Calculated properties

[DFT (r2SCAN)] HfZr2O3 (P-62c): magnetic moment = 0.00 μB/formula unit
[r²SCAN+rVV10] Sn₂TlAsTe₂ (P3̄m1, no. 164): magnetic moment = 0.00 μB/formula unit